| formula | symmetry | case | theory | remark | formation energy from the elements [eV atom⁻¹] | observed |
|---|---|---|---|---|---|---|
| Zn3Fe2GeS8 | Pc | - | r²SCAN | - | -0.66 | - |
| KMoH2Cl8 | P-1 | - | r²SCAN+U+rVV10 | - | -1.01 | - |
| Y3BiSe2 | P-3m1 | - | r²SCAN | - | -1.69 | - |
| SmIr2Ge2 | I4/mmm | - | MACE-MPA-0 (machine-learned potential) | - | -0.77 | - |
| Ag32O | Pm-3m | spin polarisation off | r²SCAN | - | 0.01 | - |
| Ba4CaSe5 | R-3m | - | HSE | - | -2.25 | - |
| ScMn3Si2 | P6/mmm | - | r²SCAN | - | -0.42 | - |
| double perovskite Ba2FeMoO6 | Fm-3m | - | WC | doubtful: it includes the strain energy of another functional's geometry | -2.54 | - |
| InS | Fm-3m | - | r²SCAN | - | -0.54 | InS (Pnnm): formation enthalpy = -33 kcal/mol (298 K) |
| Ca3DyAs3 | Cc | - | r²SCAN+rVV10 | - | -1.52 | - |
| Be3Zn3Se5Te | P3m1 | - | HSE | - | -0.77 | - |
| AuSn2SiAs3 | P1 | - | r²SCAN+rVV10 | - | -0.07 | - |